Simulation summary

Calculations on Rb3BeCl5 [I4/mcm, tetragonal] with r2SCAN+rVV10 yield a hull distance of 0.0 meV/atom, a crystal binding energy relative to isolated atoms of 3.61 eV atom⁻¹ and a ρ_calc of 2.94 g/cm3.
Calculations on Cr3RhN(110) [Pm-3m, cubic] (CrRhN termination above 2 Cr) with DFT-r2SCAN yield an E_vac − E_F of 4.28 eV.
Calculations on RaEu2NiO5 [Immm] with r2SCAN+U shifted to the HSE06 gap yield a computed absorption onset energy minus bandgap of 0.07 eV, a direct absorption onset at α = 10 μm⁻¹ of 2.65 eV, a coefficient of direct absorption for 589 nm light of 0.00 per μm and a maximum theoretical PV efficiency for a 0.5-micrometer-thick absorber (direct absorption only) of 10.5 %.
With r2SCAN+U+rVV10, we obtain for SrNi4O8 [R-3m, rhombohedral] a highest magnetic moment on any atom of 1.68 μB, a magnetic polarization J of 0.00 T and a magnetic energy difference ΔE = E_other − E_FM (lowest-energy other order) of -3 meV per magnetic atom.
Calculations on W5Si3 on Si(111), with segregated La with DFT-r2SCAN yield an interfacial energy σ of 0.91 J/m^2.
With r2SCAN+rVV10, we obtain for Rb3Pu2HfS6 [C2/m, monoclinic] a computed E_g of 0.00 eV.
With r2SCAN+rVV10 with HSE06 band edges, we obtain for F on the Se site in ordered Sb2Se0.75S2.25 [P-1, triclinic] (on the 2i (0.27, 0.3, 0.29) site) a ZPL (h⁺ capture at q = -1) of 0.96 eV, a relaxation energy E_rel (hole capture, initial charge -1) of 0.77 eV, an average phonon energy for hole capture in charge state -1 of 10 meV, a lower bound on the Huang–Rhys factor S for hole capture in charge state -1 of 80.7 and a classical energy barrier for hole capture by multiphonon emission at charge -1 of 0.01 eV.
With HISS, we obtain for Cr3Mo2WB6 [C2] a density of states N(E) averaged over approximately E_F ± 0.4 eV of 0.330 states/eV per atom.
Calculations on Ag(NH3)2F·2NH3 [Pnna, orthorhombic] with r2SCAN + spin-orbit coupling yield a spin splitting of the valence band of 0.00 meV, a valence-band linear Rashba/Dresselhaus spin-splitting coefficient of 0.00 eV Å, a spin-splitting energy ΔE (CB) of 0.00 meV and a conduction-band spin-splitting coefficient α of 0.00 eV Å.
Calculations on CuCr4SnSe8 [F-43m, cubic] with DFT-r2SCAN yield a magnetic polarization J of 0.45 T and an electron spin polarisation at ε_F of 58 %.
With DFT-r2SCAN, we obtain for cobalt monoboride (CoB) [Pnma, orthorhombic] an α_V/3 at 1000 K of 10.2 ×10⁻⁶ K⁻¹.
With DFT-r2SCAN, we obtain for CuV4O11 [Cm] a magnetic polarization J of 0.063 T.